Task: estimate the the Bethe-Salpeter equation (on r²SCAN's bands, from G0W0's gap) result for the barium scandium tungsten oxide Ba3Sc2WO9 (P-3m1, No. 164) (gap: G0W0).
Answer: calculated energy of the lowest optically active exciton (with Eg from G0W0) 4.30 eV

Task: estimate the the Bethe-Salpeter equation (on r²SCAN's bands, from G0W0's gap) result for In2Al2Si3O10 (Fdd2, No. 43) (gap: G0W0).
Answer: calculated energy of the lowest optically active exciton (with Eg from G0W0) 5.06 eV